Calculated properties

| Compound | Symmetry | Method | Remark | Result |
|---|---|---|---|---|
| Cd3SeTe2 | P3m1 | PET-OMat-S (machine-learned potential) | - | unit cell volume (6 atoms) 204.9 Å³; volume per atom 34.15 Å³ |
| O6Si2Ti | C222 | r2SCAN meta-GGA | - | volume of the unit cell (Z = 2) 280.2 Å³ |
| delafossite AlCuO2 | R-3m | r²SCAN+rVV10 | - | volume of the unit cell (hexagonal axes, 12 atoms) 117.8 Å³ |
| Sc2AlC2 | I4/mmm | DFT (PBEsol) | - | unit cell volume 134.2 Å³; number of atoms in the cell 10; volume per atom 13.42 Å³ |
| Li3Sb | Fm-3m | r2SCAN meta-GGA | - | unit cell volume 282.6 Å³; number of atoms in the cell 16; volume per atom 17.66 Å³ |
| Cu2NiPt | P4/mmm | TPSS | - | volume of the conventional unit cell (Z = 1) 49.06 Å³ |
| Sr4NCl5 | C2/m | r²SCAN+rVV10 | - | unit cell volume (Z = 2) 553.8 Å³; volume per atom 27.69 Å³ |
| Mg3O4Zn | Cmmm | r2SCAN meta-GGA | - | unit cell volume 150.4 Å³; number of formula units Z 2; volume per atom 9.401 Å³ |
| Ba2Cu2F7 | P-1 | r2SCAN meta-GGA | - | conventional cell volume 187.3 Å³; number of formula units Z 1 |
| GaRu2Y3 | P4/mmm | PET-OMat-S (machine-learned potential) | - | unit cell volume (Z = 1) 125.6 Å³; volume per atom 20.94 Å³ |
| Bi2P2Pd7Sn | I4/mmm | r2SCAN meta-GGA | - | cell volume V 459.4 Å³; number of formula units Z 2 |
| BaBr6Cs5 | C2/m | r²SCAN+rVV10 | - | unit cell volume (24 atoms) 1086 Å³ |
| RbAgGe2S5 | P2221 | r²SCAN+rVV10 | - | unit-cell volume (Z = 2) 427.3 Å³; volume per atom 23.74 Å³ |
| β-Ga2O3 | C2/m | MACE-MPA-0 (a learned potential that was trained on PBE), at its own relaxed structure and not DFT's | - | cell volume V 218.6 Å³; number of atoms in the cell 20; volume per atom 10.93 Å³ |
| Al2Ba2OP2 | I4/mmm | SevenNet-0 (machine-learned potential) | doubtful: it relaxed to a cell whose proportions differ from the given one's by over 8% | volume of the unit cell 362.6 Å³; number of atoms in the cell 14 |
| AsGaO5Si | C2/c | r²SCAN+rVV10 | - | unit cell volume 839.0 Å³; number of formula units Z 8 |
| Al2CaLaSi2 | C2/m | PET-OMAD-S (machine-learned potential) | - | unit cell volume 263.2 Å³; number of atoms in the cell 12 |
| NbO6Pb2Ti | P4/mmm | SevenNet-l3i5 (machine-learned potential) | - | unit-cell volume 132.4 Å³; number of formula units Z 1 |
| I4STl6 | P4/mnc | r²SCAN0 | - | volume of the conventional unit cell (22 atoms) 858.7 Å³; volume per atom 39.03 Å³ |
| Mn2Si2Y | Fmmm | HISS | doubtful | volume of the conventional unit cell (Z = 4) 361.4 Å³ |
| C4TaW2Zr | C2/m | DFT (PBEsol) | - | volume of the conventional unit cell 175.0 Å³; number of formula units Z 2; volume per atom 10.94 Å³ |
| AuBiHg2 | F-43m | r2SCAN meta-GGA | - | unit-cell volume 385.3 Å³; number of atoms in the cell 16 |
| AlAs3Ga2 | P63mc | DFT (PBEsol) | - | cell volume (12 atoms) 273.4 Å³ |
| Li2Mo2O11Se2 | Pmn21 | PBE+D3 | - | volume of the unit cell 2674 Å³; number of atoms in the cell 204 |